Formula, Symmetry, Method, Result
C20H16Br2CuN8O8, P-1, r2SCAN+rVV10, distance between the nearest oxygen and hydrogen atoms 1.01 Å; distance between the nearest nitrogen and hydrogen atoms 1.04 Å; distance between the nearest carbon and hydrogen atoms 1.07 Å; distance between the nearest carbon and oxygen atoms 1.23 Å; minimum C–C interatomic distance 1.34 Å; distance between the nearest carbon and nitrogen atoms 1.34 Å
Fr3Co2Cl8, R-3m, r2SCAN+U+rVV10, distance between the nearest cobalt and chlorine atoms 2.22 Å; distance between the nearest francium and chlorine atoms 3.49 Å
PtSbS4, C2/m, r2SCAN+rVV10, distance between the nearest platinum and sulfur atoms 2.39 Å; distance between the nearest antimony and sulfur atoms 2.62 Å
In3CoLa4, P4/mmm, r²SCAN, distance between the nearest lanthanum and cobalt atoms 3.13 Å; distance between the nearest lanthanum and indium atoms 3.44 Å
Mo2EuTlO8, Pbcn, r²SCAN, distance between the nearest molybdenum and oxygen atoms 1.73 Å; distance between the nearest europium and oxygen atoms 2.34 Å; distance between the nearest thallium and oxygen atoms 2.78 Å
Rb2TlTaSe4, I-42m, r2SCAN+rVV10, distance between the nearest tantalum and selenium atoms 2.41 Å; distance between the nearest thallium and selenium atoms 3.14 Å; distance between the nearest rubidium and selenium atoms 3.39 Å
AgCaF5, P21/c, r²SCAN, distance between the nearest silver and fluorine atoms 2.01 Å; distance between the nearest calcium and fluorine atoms 2.21 Å
MnPbTl2Cl6, P-1, r2SCAN+U+rVV10, distance between the nearest manganese and chlorine atoms 2.51 Å; distance between the nearest lead and chlorine atoms 2.84 Å; distance between the nearest thallium and chlorine atoms 3.22 Å
InMnLiBr4, P21/m, r2SCAN+U+rVV10, distance between the nearest manganese and bromine atoms 2.50 Å; distance between the nearest lithium and bromine atoms 2.52 Å; distance between the nearest indium and bromine atoms 3.25 Å
Tl3FrCl8, P-3m1, r2SCAN+rVV10, distance between the nearest thallium and chlorine atoms 2.43 Å; distance between the nearest francium and chlorine atoms 3.57 Å
CsZnAs, P-6m2, r2SCAN+rVV10, distance between the nearest zinc and arsenic atoms 2.44 Å; distance between the nearest cesium and zinc atoms 3.80 Å
NiAs-type CrTe, -, r²SCAN, distance between the nearest chromium and tellurium atoms 2.88 Å
inverse weberite ZnFeF5·2H2O, -, r2SCAN+U, distance between the nearest oxygen and hydrogen atoms 0.97 Å; distance between the nearest hydrogen and fluorine atoms 1.84 Å; distance between the nearest iron and fluorine atoms 1.93 Å; distance between the nearest zinc and oxygen atoms 2.02 Å
Sn6Nb5Ti5, Amm2, r²SCAN, minimum Ti–Ti interatomic distance 2.63 Å; distance between the nearest titanium and tin atoms 2.74 Å; distance between the nearest niobium and tin atoms 2.79 Å; minimum Nb–Nb interatomic distance 2.83 Å
W2MgBa3O9, C2, r2SCAN+U, distance between the nearest tungsten and oxygen atoms 1.88 Å; distance between the nearest magnesium and oxygen atoms 2.07 Å; distance between the nearest barium and oxygen atoms 2.84 Å
Cr5FrTe8, C2/m, r2SCAN+rVV10, distance between the nearest chromium and tellurium atoms 2.69 Å; distance between the nearest francium and tellurium atoms 3.88 Å
Na(H2SeO3)(HSeO3), Pc, r²SCAN, distance between the nearest hydrogen and oxygen atoms 0.99 Å; distance between the nearest selenium and oxygen atoms 1.65 Å; distance between the nearest sodium and oxygen atoms 2.31 Å
Pd2Zn3In, P6/mmm, r²SCAN, minimum Zn–Zn interatomic distance 2.54 Å; distance between the nearest palladium and zinc atoms 2.62 Å; distance between the nearest palladium and indium atoms 2.93 Å
Zr4C3, C2/m, r²SCAN, distance between the nearest zirconium and carbon atoms 2.26 Å
Ir6MnW, P4/mmm, r²SCAN, minimum Ir–Ir interatomic distance 2.70 Å; distance between the nearest tungsten and iridium atoms 2.71 Å; distance between the nearest manganese and iridium atoms 2.72 Å
TbLaLi2O2Se2, P4mm, r²SCAN, distance between the nearest terbium and oxygen atoms 2.27 Å; distance between the nearest lanthanum and oxygen atoms 2.36 Å; distance between the nearest lithium and selenium atoms 2.53 Å
NpPa3Cs2O12, R-3m, r²SCAN, distance between the nearest neptunium and oxygen atoms 2.01 Å; distance between the nearest protactinium and oxygen atoms 2.14 Å; distance between the nearest cesium and oxygen atoms 3.40 Å
KLiIn2I8, P-3, r2SCAN+rVV10, distance between the nearest indium and iodine atoms 2.73 Å; distance between the nearest lithium and iodine atoms 2.95 Å; distance between the nearest potassium and iodine atoms 4.17 Å
Ti2InF8, Immm, r2SCAN+U, distance between the nearest titanium and fluorine atoms 1.79 Å; distance between the nearest indium and fluorine atoms 2.85 Å
PaZrMoO6, P-31c, r2SCAN+U, distance between the nearest zirconium and oxygen atoms 2.11 Å; distance between the nearest protactinium and oxygen atoms 2.18 Å; distance between the nearest molybdenum and oxygen atoms 2.19 Å
Rb2Sr2C3O9, I213, r²SCAN, distance between the nearest carbon and oxygen atoms 1.28 Å; distance between the nearest strontium and oxygen atoms 2.58 Å; distance between the nearest rubidium and oxygen atoms 2.89 Å
Y2Zn5Al3, P-4m2, r²SCAN, distance between the nearest zinc and aluminum atoms 2.40 Å; minimum Zn–Zn interatomic distance 2.47 Å; minimum Al–Al interatomic distance 2.59 Å; distance between the nearest yttrium and aluminum atoms 3.16 Å
Ba2NF, Fd-3m, r²SCAN, distance between the nearest barium and nitrogen atoms 2.76 Å; distance between the nearest barium and fluorine atoms 2.92 Å
Sn6Mg3Y, P21/m, r²SCAN, minimum Sn–Sn interatomic distance 2.89 Å; distance between the nearest magnesium and tin atoms 2.93 Å; distance between the nearest yttrium and tin atoms 3.13 Å
AlRhNiHf, F-43m, r²SCAN, distance between the nearest hafnium and nickel atoms 2.67 Å; distance between the nearest hafnium and rhodium atoms 2.67 Å; distance between the nearest nickel and aluminum atoms 2.67 Å
AgBr5, P21/m, r2SCAN+rVV10, minimum Br–Br interatomic distance 2.32 Å; distance between the nearest silver and bromine atoms 2.55 Å
La4N3F, Cmmm, r²SCAN, distance between the nearest lanthanum and nitrogen atoms 2.56 Å; distance between the nearest lanthanum and fluorine atoms 2.68 Å